Simulation summary

formula; symmetry; method; calculated band gap [eV]
lanthanum tin telluride (La₃SnTe₂); C2/c; HSE06 hybrid DFT; 0.00